monoclinic K3Co2O4 (space group C2/c) by r2SCAN+U -> electron mass (at 4° from c) 1.3 m_e, electron mass (at 4° from the normal to the bc plane) 2.2 m_e
monoclinic ZrS2I2 (space group C2/m), S 2p core level, reference: 2H-TaS2, in space group 194 by r²SCAN -> binding energy from the valence band top 161.82 eV, binding energy shift 1.01 eV, initial state part of the shift 0.32 eV, screening part of the shift 0.69 eV
(11-20)-oriented rhombohedral CsRhSe2 surface (space group R3m), 7.8 Å film by r²SCAN -> surface electron affinity 2.5 eV
orthorhombic Ba3Pt2Sb3 (space group Cmcm) by r2SCAN+rVV10 -> states at the Fermi level 0.40 per eV per atom
tetragonal Sr2AgAu4Sb3 (space group P-4m2) by HSE -> calculated band gap with spin-orbit coupling 0.00 eV
rhombohedral ordered Sn0.6Ge0.2Si0.2 (space group R3m), +1.8% shear strain between [1-100] and [0001] by r²SCAN (remark: without LO-TO splitting) -> top optical phonon 360 cm⁻¹
orthorhombic tungsten telluride (WTe2) (space group Pmn2_1) by r2SCAN+rVV10 -> mean phonon frequency (W) 148 cm-1, mean phonon frequency (Te) 133 cm-1
La2Pd6Ga (space group R-3m) by r²SCAN -> bulk modulus 117 GPa
Mg2SiO4 (space group P-3m1), Si on Mg's site, site 3f at 0.5 0 0.5 by HSE (remark: further charges may be stable) -> transition level above valence band (+2/0) 5.36 eV, transition level below conduction band (+2/0) 1.31 eV
CuAuS (space group Cmcm) by r²SCAN -> r2SCAN gap without the coupling 0.89 eV
tetragonal ordered RuGe0.125Si0.875 (space group P4/mmm), neutral V(Si) (site 4 of 5), 32-atom cell by r²SCAN -> mean outward shift of the defect site's first shell of neighbours 0.029 Å, largest shift of a host atom 0.113 Å
tetragonal GaHCl (space group I4/mmm) by GGA-PBEsol -> energy of formation -0.4 eV per atom